Calculated properties

Compound, Space group, System, Method, Remark, Result
In7Te10, R32, "Bi substituting for In (site 3 of 3), 1 in 14", DFT-HSE06, -, ΔE_sub 1.06 eV
pyrite-type ZnO2, -, (001)-plane biaxial strain: +3%, PET-OMat-S (machine-learned potential), without LO-TO splitting, maximum zone-center phonon frequency (no LO-TO splitting) 832 cm⁻¹
Nb3LaO9, P21/m, "(10-1)-oriented surface, outermost layer La, subsurface 2 O", DFT-r2SCAN, -, offset of occupied surface levels above the VB edge 0.29 eV; mean in-plane tensile surface stress 1.3 N/m
MnFe3Ga, P21/m, -, "PBEsol+DMFT at 600 K with a fixed double counting, paramagnetic", -, DMFT bandgap Eg in the PM phase 0.0 eV; maximum DMFT instantaneous local moment √⟨m_z²⟩ 3.34 μ_B; maximum persistent local magnetic moment along one axis in the paramagnetic state (DMFT) 3.04 μ_B
AlCa2GeAs, P21/m, -, DFT-r2SCAN, -, electron effective mass mn* (density of states) 0.45 m_e; conduction band effective density of states Nc at 300 K 7.5e+18 cm⁻³; energy separation to the next conduction band 0.95 eV; mh* 0.27 m_e; valence-band density-of-states effective mass 0.55 m_e; effective density of states for holes at T = 300 K 1e+19 cm⁻³
Zn2NbTi, P4/mmm, uniaxial strain ∥ [100]: -2%, HSE12, -, density of states N(E) averaged over approximately EF ± 0.2 eV 0.426 states/eV per atom; ⟨vF⟩ 5.685 10⁵ m/s; ΔE vs. the undeformed cell 2.649 meV per atom; stress along the uniaxial loading direction (positive for tension) -2.639 GPa
C16H11ClN2O4, P-1, -, r2SCAN+rVV10, -, closest C–Cl contact distance 1.72 Å
InCoRh2, Fm-3m, (221)-oriented surface, DFT-r2SCAN, -, E_vac − EF 4.40 eV